{"compound": "Ag5BiSe5", "space_group": "C2/m, No. 12", "method": "r2SCAN meta-GGA", "small-sphere absorption in water over the 400–700 nm range [μm²/μm³]": 12, "small-sphere absorption in water over the 700–1350 nm range [μm²/μm³]": 11}
{"compound": "Sb3SeS3", "space_group": "P-1", "method": "r²SCAN+rVV10", "single-crystal elastic constant C44 [GPa]": 19.6, "single-crystal elastic constant C55 [GPa]": 5.7, "single-crystal elastic constant C66 [GPa]": 6.8, "single-crystal elastic constant C14 [GPa]": -3.2, "single-crystal elastic constant C15 [GPa]": 1.0, "single-crystal elastic constant C16 [GPa]": -2.1}
{"compound": "Bi2SiO5 (100) with an YPt2 (100) overlayer", "method": "r²SCAN+rVV10 with HSE06 band edges", "remark": "this method failed a lab check: a barrier's change between two metals on one substrate", "p-type SBH [eV]": 2.68}
{"compound": "ordered Sn0.5Ge0.5", "space_group": "C2/m, No. 12", "method": "DFT (PBEsol)", "remark": "doubtful", "average band velocity magnitude at EF [10⁵ m/s]": 8.723}
{"compound": "tin(II) monofluorophosphate", "space_group": "P21/c, No. 14", "system": "mobile electrons", "method": "HSE06 + spin-orbit coupling", "highest power factor normalised by the relaxation time at 300 K [×10¹⁰ W/(m K² s)]": 3.3, "highest power factor normalised by the relaxation time at 600 K [×10¹⁰ W/(m K² s)]": 9.3, "highest power factor normalised by the relaxation time at 900 K [×10¹⁰ W/(m K² s)]": 16}
{"compound": "NbCuIn", "space_group": "I4mm, No. 107", "method": "r2SCAN meta-GGA", "average Bader charge of Nb [e]": 0.66, "average Bader charge of Cu [e]": -0.53, "average Bader charge of In [e]": -0.13}
{"compound": "Zr4RuN2", "space_group": "Cmcm", "method": "r2SCAN meta-GGA", "Fermi-level density of states [per eV per atom]": 0.48}
{"compound": "Au7Co", "space_group": "Fm-3m, No. 225", "method": "optB86b-vdW", "remark": "not the ground state", "DOS near EF (about ±0.2 eV) [states/eV per atom]": 0.656, "spin polarization near the Fermi level [%]": -47.79, "largest atomic spin magnetic moment [Bohr magnetons]": 1.846}
{"compound": "RhSbAs", "space_group": "P21/c, No. 14", "method": "r²SCAN+rVV10", "elastic shear modulus [GPa]": 83, "Young's modulus [GPa]": 206}
{"compound": "Li2CaHfF8", "space_group": "I-4, No. 82", "system": "mobile holes (h⁺)", "method": "HSE06 + spin-orbit coupling", "remark": "The holes are so heavy that they may hop rather than move in bands, which the calculation assumes", "thermoelectric power (TEP) at 300 K with doping of 1e+18 per cubic centimetre [μV/K]": 836, "thermoelectric power (TEP) at 300 K with doping of 1e+19 per cubic centimetre [μV/K]": 638, "thermoelectric power (TEP) at 300 K with doping of 1e+20 per cubic centimetre [μV/K]": 440, "thermoelectric power (TEP) at 300 K with doping of 1e+21 per cubic centimetre [μV/K]": 242}
{"compound": "TiH2Cl3", "space_group": "P63/mmc, No. 194", "method": "r²SCAN+U+rVV10", "conduction-band density-of-states effective mass [m₀]": 19, "CB effective density of states at 300 K [cm^-3]": 2.2e+21, "E(next same-spin CB) − E(lowest CB) [eV]": 0.00, "hole effective mass [m₀]": 2.5, "m*_DOS,h [m₀]": 5.9, "effective DOS Nv (T = 300 K) [cm^-3]": 3.6e+20}
{"compound": "Gd2TiO5", "space_group": "P21/c, No. 14", "method": "r2SCAN meta-GGA", "energy above the convex hull [meV per atom]": 48, "atomization energy per atom [eV/atom]": 6.98, "theoretical density [g/cm^3]": 6.39}
{"compound": "yttrium molybdate", "space_group": "Pba2, No. 32", "system": "mobile electrons", "method": "HSE06 hybrid DFT", "thermoelectric power (TEP) at 600 K with doping of 1e+18 per cubic centimetre [μV/K]": -666, "thermoelectric power (TEP) at 600 K with doping of 1e+19 per cubic centimetre [μV/K]": -468, "thermoelectric power (TEP) at 600 K with doping of 1e+20 per cubic centimetre [μV/K]": -271, "thermoelectric power (TEP) at 600 K with doping of 1e+21 per cubic centimetre [μV/K]": -86}
{"compound": "magnesium orthotellurate", "space_group": "R-3, No. 148", "method": "HSE06 hybrid DFT", "theoretical band gap [eV]": 5.10}
{"compound": "C4H16Cl6N2Pt", "space_group": "Immm", "system": "at 2 GPa", "method": "HSE06+D3", "volume per atom [Å³/atom]": 11.5}
{"compound": "FrHS2O6F2", "space_group": "C2/c, No. 15", "method": "r2SCAN meta-GGA", "fluorine 2p occupation number per atom": 5.4, "occupied F 2p band center relative to the valence band maximum [eV]": -4.62}
{"compound": "Se_Si substitutional defect at the Si(110)/C49-TiSi2(021) interface", "system": "at a coverage of 1.19 × 10¹⁴ atoms cm⁻²", "method": "HSE06 hybrid DFT", "remark": "another sort of site lies lower; the contact is strongly strained; an idealized interface; the same calculation in r2SCAN failed its lab check", "ΔE vs. main interface site (Si site, Si interior) [eV]": 2.33, "ΔE (substituting for Si in Si atomic layer 3, relative to the main interface site) [eV]": 1.38, "relative energy E_rel on a lattice site in the 1st atomic plane of Si (main interface site taken as zero) [eV]": 0.00, "energy at an interstitial site in the interface with respect to the main interfacial site [eV]": -0.58, "ΔE(X_Si, bulk C49-TiSi2), referenced to the main interface site [eV]": 1.52}
{"compound": "Sr3CaY3Te8", "space_group": "R-3m, No. 166", "method": "r²SCAN+rVV10", "real part of the dielectric constant at a wavelength of 633 nm": 6.9, "imaginary part of the dielectric function at 633 nm": 0.42}
{"compound": "Fe2CoNiB4", "space_group": "Amm2, No. 38", "system": "(010)-plane biaxial strain: -1%", "method": "DFT (PBEsol)", "lattice parameter along the a axis [Å]": 5.953, "b lattice parameter [Å]": 2.862, "cell length c [Å]": 7.155, "theoretical density [g/cm^3]": 7.425, "avg. NN distance rNN [Å]": 1.933, "min. B–1NN distance [Å]": 1.806}
{"compound": "TiMnGa4", "space_group": "P4/mmm, No. 123", "method": "r2SCAN meta-GGA", "compression modulus [GPa]": 90}
{"compound": "InSbTe3", "space_group": "R3m", "system": "at 300 K", "method": "r²SCAN+rVV10", "ω at 50% κph accumulation [cm-1]": 29, "ω at 90% κph accumulation [cm-1]": 77}
{"compound": "ordered BeSiAs1.5P0.5", "space_group": "C2, No. 5", "system": "V(P), at the allowed chemical potentials that minimize its formation energy", "method": "r²SCAN with HSE06 band edges", "formation energy with the Fermi level at midgap [eV]": 2.49}
{"compound": "a-Y0.7Ti0.3O1.65 on GaN", "method": "r²SCAN with hybrid band edges", "remark": "a learned potential made the glass; this method failed a lab check: barrier for electrons", "conduction-band offset ΔEc (barrier for electrons) [eV]": 1.31}
{"compound": "Sc3Ta2NbC6", "space_group": "C2/m, No. 12", "method": "r2SCAN meta-GGA", "Fermi-level density of states [per eV per atom]": 0.13}